Formula	Space group	System	Method	Remark	Net moment [μB/atom]	experiment
FePd₃	R3̄m, no. 166	-	r2SCAN	-	1.0	FePd3 (Cu3Au type, Pm-3m): saturation moment per atom = 1.1 μB (atomically ordered, low temperature)
Ni₃RhSi₄	Pmn2₁, no. 31	-	r2SCAN	-	0.0	-
VSnS₃Se	Pm, no. 6	-	r²SCAN+D3(BJ)	-	0.2	-
Hf₂CrMn₃	R3̄m, no. 166	-	MS0	doubtful	0.5	-
zirconium vanadate	R3̄, no. 148	-	r2SCAN	-	0.0	-
Mg₂MnTa₂O₈	C2/c, no. 15	-	r²SCAN+U	-	0.0	-
Tl₂PuBr₆	P2₁/c, no. 14	-	r²SCAN+U	-	0.4	-
Sr₂BiIrO₆	P2₁/c, no. 14	-	r2SCAN	-	0.0	-
Mn3Ni24Si5	Pm-3m	-	r2SCAN	-	0.6	-
BaSrCeFeO₆	F4̄3m, no. 216	-	r2SCAN	-	0.2	-
V6Ni5Cu4	P42/mnm	-	r2SCAN	-	0.0	-
BiV₃O₆	P6₃/mcm, no. 193	-	r²SCAN+U+rVV10	-	0.0	-
Fe₆NiPt₁₂	R3̄, no. 148	-	r2SCAN	-	1.3	-
Lu₁₅YO₁₆Se₈	Cm, no. 8	-	r²SCANh	-	0.0	-
Ca₂Mg₂Ni₁₅	R3̄m, no. 166	-	r2SCAN	-	0.4	-
TmPt₃	Pm3̄m, no. 221	-	HSEsol	4f moments left out	0.1	-
wolframite-type indium vanadate	P2/c, no. 13	-	r²SCAN+rVV10	-	0.0	-
Gd₂CN₂O₂	P3̄m1, no. 164	+1.6% equibiaxial strain in (0001), other strain components zero	HSE06	-	2.0	-
Ho₂SeS₂	Immm, no. 71	-	HSE06	4f moments left out	0.0	-
TiCu4Zn8	I4/mmm	-	r2SCAN	-	0.0	-
TaWV₂S₈	P3m1, no. 156	-	r²SCAN+rVV10	-	0.2	-
MoNi₉Ga₂	P4/mmm, no. 123	-	r2SCAN	-	0.0	-
BaFeH₂P₃O₁₁	P1, no. 1	-	r²SCAN+U	-	0.0	-
CrNi₂Pt	I4̄m2, no. 119	-	r2SCAN	-	0.0	-